Sr3Ga3N5 (P-1, no. 2); HSE; calculated energy band gap: 2.6 eV
KEuGeS4 (P2_1, no. 4); B3LYP; calculated energy band gap: 1.2 eV [experiment: band gap = 1.71 eV (monoclinic)]